GGA-PBEsol predicts that trigonal Ti4Pt2N3 (space group P-3m1) has a unit-cell volume of 102.0 Å³, a number of formula units Z of 1 and a volume per atom of 11.33 Å³.
r²SCAN predicts that monoclinic Pb2Be2AsP3 (space group C2) has a unit-cell volume of 344.0 Å³, a number of formula units Z of 2 and a volume per atom of 21.50 Å³.
r2SCAN+rVV10 gives cubic InPd2Te (space group Fm-3m) a unit-cell volume (16 atoms) of 301.8 Å³.
GGA-PBE predicts that tetragonal TeO2 (space group P4_32_12) has a unit-cell volume (Z = 4) of 188.9 Å³.
LDA predicts that tetragonal Lu2Ba3S6 (space group I4/mmm) has a unit-cell volume of 603.1 Å³ and a number of formula units Z of 2.
r²SCAN gives Na2Sb2HTe2O12F (space group Imm2) a unit-cell volume of 525.2 Å³ and a number of formula units Z of 2.
OFR2 predicts that tetragonal PtPd6AgS8 (space group P-4) has a unit-cell volume (16 atoms) of 280.0 Å³.
PET-OMAD-S (machine-learned potential) gives delta3-MoN a unit-cell volume of 157.1 Å³, a number of atoms in the cell of 16 and a volume per atom of 9.820 Å³.
r²SCAN gives MgAlNbWN4 (space group Pmma) a unit-cell volume of 152.8 Å³, a number of formula units Z of 2 and a volume per atom of 9.550 Å³.
r²SCAN gives LiAu2As (space group Cmme) a unit-cell volume of 357.6 Å³ and a number of atoms in the cell of 16.
SevenNet-l3i5 (machine-learned potential) predicts that Fe3NiO4 (space group Pm-3m) has a unit-cell volume of 83.26 Å³ and a number of atoms in the cell of 8.
GGA-PBEsol predicts that rhombohedral LuNaS2 (space group R-3m) has a unit-cell volume (hexagonal axes, 12 atoms) of 254.0 Å³ and a volume per atom of 21.17 Å³.